Simulation summary

| formula | space group | case | measured | method | calculated electronic band gap [eV] |
|---|---|---|---|---|---|
| chalcopyrite MgSiP2 | - | on the r2SCAN structure | band gap = 2.03 eV (chalcopyrite) | r²SCAN with spin-orbit coupling | 1.6 |
| ZnSiPAs | Cc | - | - | DSH | 1.8 |